{"compound": "cubic Fe₄MnZnO₈", "space_group": "F-43m, no. 216", "method": "r2SCAN+U", "one-dimensional rms displacement of Zn atoms at 298 K [Å]": 0.074, "one-dimensional rms displacement of Mn atoms at 298 K [Å]": 0.072, "one-dimensional rms displacement of Fe atoms at 298 K [Å]": 0.068, "one-dimensional rms displacement of O atoms at 298 K [Å]": 0.072}
{"compound": "hexagonal Nb₃YS₆", "space_group": "P6₃/mcm, no. 193", "method": "r2SCAN", "one-dimensional rms displacement of Y atoms at 298 K [Å]": 0.080, "one-dimensional rms displacement of Nb atoms at 298 K [Å]": 0.060, "one-dimensional rms displacement of S atoms at 298 K [Å]": 0.073}
{"compound": "triclinic Y₃BO₃S₃", "space_group": "P-1, no. 2", "method": "r2SCAN", "one-dimensional rms displacement of Y atoms at 298 K [Å]": 0.077, "one-dimensional rms displacement of B atoms at 298 K [Å]": 0.078, "one-dimensional rms displacement of O atoms at 298 K [Å]": 0.092, "one-dimensional rms displacement of S atoms at 298 K [Å]": 0.080}
{"compound": "tetragonal Hg₃MgTe₄", "space_group": "I-42m, no. 121", "method": "r2SCAN+rVV10", "one-dimensional rms displacement of Mg atoms at 298 K [Å]": 0.156, "one-dimensional rms displacement of Hg atoms at 298 K [Å]": 0.206, "one-dimensional rms displacement of Te atoms at 298 K [Å]": 0.152}
{"compound": "rhombohedral CaTi₄As₆O₂₄", "space_group": "R-3, no. 148", "method": "r2SCAN", "one-dimensional rms displacement of Ca atoms at 298 K [Å]": 0.130, "one-dimensional rms displacement of Ti atoms at 298 K [Å]": 0.075, "one-dimensional rms displacement of As atoms at 298 K [Å]": 0.075, "one-dimensional rms displacement of O atoms at 298 K [Å]": 0.112}
{"compound": "InAlSb2", "space_group": "I-42d", "method": "r2SCAN+rVV10", "one-dimensional rms displacement of In atoms at 298 K [Å]": 0.119, "one-dimensional rms displacement of Al atoms at 298 K [Å]": 0.111, "one-dimensional rms displacement of Sb atoms at 298 K [Å]": 0.107}
{"compound": "orthorhombic RuSb", "space_group": "Pnma, no. 62", "method": "r2SCAN", "one-dimensional rms displacement of Ru atoms at 298 K [Å]": 0.079, "one-dimensional rms displacement of Sb atoms at 298 K [Å]": 0.074}
{"compound": "tetragonal Mg₂Ca₂As₂O", "space_group": "I4/mmm, no. 139", "method": "r2SCAN", "one-dimensional rms displacement of Ca atoms at 298 K [Å]": 0.087, "one-dimensional rms displacement of Mg atoms at 298 K [Å]": 0.091, "one-dimensional rms displacement of As atoms at 298 K [Å]": 0.078, "one-dimensional rms displacement of O atoms at 298 K [Å]": 0.080}